With r2SCAN meta-GGA, we obtain for N_{O}–N_{O} in anatase (titanium dioxide) (remark: the host may rearrange around N_O(+3); a level of N_O–N_O may be missing) a complex binding energy for (N_{O}-N_{O})^{2+} from N_{O}^{-} + N_{O}^{3+} (energy released on pairing) of 3.61 eV. With HSE06 hybrid DFT, we obtain for Zr on Al's site next to Zr on Al's site in α-Al2O3 (space group R-3c) a complex binding energy for Fermi level at the valence band maximum (energy released on pairing) of -0.31 eV, a complex binding energy for Fermi level in the middle of the gap (energy released on pairing) of -0.31 eV, a complex binding energy for Fermi level at the conduction band minimum (energy released on pairing) of 1.93 eV and a complex binding energy for neutral defects (energy released on pairing) of 1.50 eV. With HSE06 hybrid DFT, we obtain for Zr_{Hf}–H_{i} in ferroelectric orthorhombic hafnium oxide a complex binding energy for Fermi level at the host's own trapped hole's level (energy released on pairing) of 0.01 eV, a complex binding energy for Fermi level in the middle of the gap (energy released on pairing) of 0.01 eV and a complex binding energy for neutral defects (energy released on pairing) of 0.13 eV. Calculations on Li on Zn's site next to interstitial H in wurtzite ZnO (space group P63mc) with HSE06 hybrid DFT (remark: a level of Li_Zn(0) may be missing; Li_Zn probably holds its hole too weakly here) yield a complex binding energy for Fermi level at the valence band maximum (energy released on pairing) of 1.02 eV and a complex binding energy for neutral defects (energy released on pairing) of 3.55 eV. With HSE06 hybrid DFT, we obtain for C_{Si}–Fe_{i} in silicon a complex binding energy for (C_{Si}-Fe_{i})^{+} from C_{Si}^{0} + Fe_{i}^{+} (energy released on pairing) of -0.03 eV and a complex binding energy for (C_{Si}-Fe_{i})^{0} from C_{Si}^{0} + Fe_{i}^{0} (energy released on pairing) of -0.13 eV. With HSE06 hybrid DFT, we obtain for Sn_{Ga}–O_{i} in β-gallium oxide a complex binding energy for Fermi level at the host's own trapped hole's level (energy released on pairing) of -0.45 eV, a complex binding energy for Fermi level at the conduction band minimum (energy released on pairing) of 1.23 eV and a complex binding energy for neutral defects (energy released on pairing) of 1.28 eV. With HSE06 hybrid DFT, we obtain for a vacancy of O next to a vacancy of Sn in rutile SnO2 (space group P42/mnm) (remark: the host may rearrange around v_O–v_Sn(+1); v_O–v_Sn can rearrange into a lower defect; v_Sn(0) can rearrange into a lower defect; the host may rearrange around v_Sn(0); v_Sn can rearrange into a lower defect) a complex binding energy for Fermi level in the middle of the gap (energy released on pairing) of 2.54 eV. Calculations on La on Hf's site next to Mg on Hf's site in HfZrO4 (space group Pc) (an ordered alloy) with PBE0 yield a complex binding energy for (La_{Hf}-Mg_{Hf})^{3-} from La_{Hf}^{-} + Mg_{Hf}^{2-} (energy released on pairing) of -0.16 eV. With HSE06 hybrid DFT, we obtain for C_{N}–Ga_{Al} in aluminum nitride (remark: C_N–Ga_Al(+5) may not be converged; C_N(+5) may not be converged) a complex binding energy for (C_{N}-Ga_{Al})^{5+} from C_{N}^{5+} + Ga_{Al}^{0} (energy released on pairing) of 0.94 eV. Calculations on C on O's site next to Ge on Zr's site in monoclinic ZrO2 (space group P21/c) with r2SCAN meta-GGA yield a complex binding energy for (C_{O}-Ge_{Zr})^{2+} from C_{O}^{2+} + Ge_{Zr}^{0} (energy released on pairing) of 2.72 eV and a complex binding energy for (C_{O}-Ge_{Zr})^{2-} from C_{O}^{2-} + Ge_{Zr}^{0} (energy released on pairing) of 1.37 eV. Calculations on In_{Ga}–O_{As} in gallium arsenide with r2SCAN meta-GGA (remark: the host may rearrange around O_As(-1)) yield a complex binding energy for (In_{Ga}-O_{As})^{-} from In_{Ga}^{0} + O_{As}^{-} (energy released on pairing) of 0.58 eV. Calculations on As_{Si}–V_{Si} in alpha-quartz silica (space group P3_221) with HSE06 hybrid DFT (remark: As_Si–v_Si(-5) can rearrange into a lower defect; the host may rearrange around As_Si–v_Si(-5); As_Si–v_Si(-5) may not be converged; v_Si(-4) may not be converged) yield a complex binding energy for Fermi level at the conduction band minimum (energy released on pairing) of -0.90 eV. With r2SCAN meta-GGA, we obtain for Al on Si's site next to As on Si's site in 4H-SiC (space group P63mc) a complex binding energy for (Al_{Si}-As_{Si})^{0} from Al_{Si}^{-} + As_{Si}^{+} (energy released on pairing) of 0.44 eV. With r2SCAN meta-GGA, we obtain for As on N's site next to Fe on Ga's site in wurtzite GaN (space group P63mc) a complex binding energy for (As_{N}-Fe_{Ga})^{+} from As_{N}^{+} + Fe_{Ga}^{0} (energy released on pairing) of 1.15 eV, a complex binding energy for (As_{N}-Fe_{Ga})^{0} from As_{N}^{0} + Fe_{Ga}^{0} (energy released on pairing) of 0.27 eV and a complex binding energy for (As_{N}-Fe_{Ga})^{-} from As_{N}^{0} + Fe_{Ga}^{-} (energy released on pairing) of 0.44 eV. With HSE06 hybrid DFT, we obtain for N_{S}–O_{S} in 2H-molybdenum disulfide (remark: N_S–O_S(0) has its parts in two layers) a complex binding energy for (N_{S}-O_{S})^{0} from N_{S}^{0} + O_{S}^{0} (energy released on pairing) of 0.00 eV. Calculations on V_{Si}–H_{i} in sinoite (disilicon dinitride oxide) with r2SCAN meta-GGA (remark: v_Si(-3) may not be converged; v_Si can rearrange into a lower defect) yield a complex binding energy for (V_{Si}-H_{i})^{2-} from V_{Si}^{3-} + H_{i}^{+} (energy released on pairing) of 4.16 eV. Calculations on N_{P}–H_{i} in gallium phosphide with HSE06 hybrid DFT yield a complex binding energy for Fermi level at the valence band maximum (energy released on pairing) of 1.14 eV, a complex binding energy for Fermi level in the middle of the gap (energy released on pairing) of 1.14 eV, a complex binding energy for Fermi level at the conduction band minimum (energy released on pairing) of 0.55 eV and a complex binding energy for neutral defects (energy released on pairing) of 1.42 eV. Calculations on V_{C}–H_{i} in carbon (space group Fd-3m) with r2SCAN meta-GGA (remark: v_C–H_i(-3) may not be converged) yield a complex binding energy for (V_{C}-H_{i})^{3-} from V_{C}^{2-} + H_{i}^{-} (energy released on pairing) of 4.75 eV. Calculations on B_{Si}–V_{N} in beta-silicon nitride with r2SCAN meta-GGA (remark: B_Si–v_N(-4) can rearrange into a lower defect; the host may rearrange around B_Si–v_N(-4); B_Si–v_N(-4) may not be converged) yield a complex binding energy for (B_{Si}-V_{N})^{4-} from B_{Si}^{-} + V_{N}^{3-} (energy released on pairing) of -1.69 eV. Calculations on As on Ge's site next to a vacancy of O in rutile GeO2 (space group P42/mnm) with r2SCAN meta-GGA yield a complex binding energy for (As_{Ge}-V_{O})^{3+} from As_{Ge}^{+} + V_{O}^{2+} (energy released on pairing) of -0.78 eV, a complex binding energy for (As_{Ge}-V_{O})^{+} from As_{Ge}^{+} + V_{O}^{0} (energy released on pairing) of 1.39 eV and a complex binding energy for (As_{Ge}-V_{O})^{-} from As_{Ge}^{-} + V_{O}^{0} (energy released on pairing) of 1.45 eV. With r2SCAN meta-GGA, we obtain for Al on Si's site next to La on Hf's site in HfSiO4 (space group I41/amd) (remark: Al_Si–La_Hf can rearrange into a lower defect) a complex binding energy for (Al_{Si}-La_{Hf})^{-} from Al_{Si}^{0} + La_{Hf}^{-} (energy released on pairing) of -0.03 eV. With HSE06 hybrid DFT, we obtain for La_{Zr}–N_{O} in zircon (ZrSiO4) (remark: La_Zr–N_O(+3) may not be converged; the host may rearrange around La_Zr–N_O(+3); the host may rearrange around N_O(+4)) a complex binding energy for (La_{Zr}-N_{O})^{3+} from La_{Zr}^{-} + N_{O}^{4+} (energy released on pairing) of 1.24 eV. With HSE06 hybrid DFT, we obtain for Si_{La}–Zr_{La} in hexagonal lanthanum oxide (space group P-3m1) (remark: the host may rearrange around Si_La–Zr_La(-2)) a complex binding energy for (Si_{La}-Zr_{La})^{2-} from Si_{La}^{-} + Zr_{La}^{-} (energy released on pairing) of 0.75 eV. Calculations on Al on In's site next to Si on In's site in bixbyite In2O3 (space group Ia-3) with PBE0 yield a complex binding energy for (Al_{In}-Si_{In})^{2+} from Al_{In}^{+} + Si_{In}^{+} (energy released on pairing) of 0.54 eV and a complex binding energy for (Al_{In}-Si_{In})^{+} from Al_{In}^{0} + Si_{In}^{+} (energy released on pairing) of 0.19 eV.